Simulation summary

Q: What does Stillinger-Weber (force field) give for Zn5S3Se2 (space group C2, no. 5)?
A: The unit cell volume is 424.0 Å³ and the number of formula units Z is 2.